MACE-MPA-0 (machine-learned potential) gives hcp terbium metal (remark: not the ground state) a unit cell volume of 64.20 Å³ and a number of atoms in the cell of 2.
PBEsol gives Zr5Ga2C3 (R-3m) a cell volume V (hexagonal axes) of 475.5 Å³ and a number of formula units Z of 3.
r2SCAN predicts that PtIrTiMg (I-4m2, no. 119) has a unit cell volume (Z = 2) of 120.1 Å³.
r2SCAN predicts that Sn<sub>7</sub>Zr<sub>24</sub>PoO<sub>64</sub> (P-43m, no. 215) has a volume of the conventional unit cell of 1085 Å³ and a number of atoms in the cell of 96.
r2SCAN gives LaCuSn (P63/mmc) a unit cell volume of 151.1 Å³ and a number of formula units Z of 2.
rev-vdW-DF2 gives vanadium(III) oxide chloride (VOCl) (Pmmn, no. 59) a cell volume V of 96.94 Å³ and a number of formula units Z of 2.
r2SCAN+SOC predicts that A15 GaNb<sub>3</sub> has a unit cell volume of 137.5 Å³ and a number of atoms in the cell of 8.
r2SCAN predicts that NbN (Fm-3m) has a cell volume of 85.84 Å³ and a number of formula units Z of 4.